At the r2SCAN+D3(BJ) level, rutile-type RuO2 shows a conventional cell volume (Z = 2) of 61.99 Å³.
At the DFT (r2SCAN) level, TiCrGe in Pnma shows a cell volume V (Z = 4) of 182.3 Å³.
According to hybrid DFT (HSE06), SnSi3 in I-42d, no. 122 has a unit cell volume of 370.9 Å³, a number of formula units Z of 4 and a volume per atom of 23.18 Å³.
At the TPSS level, Mg6SiGe2 in Immm, no. 71 shows a unit cell volume (18 atoms) of 391.7 Å³ and a volume per atom of 21.76 Å³.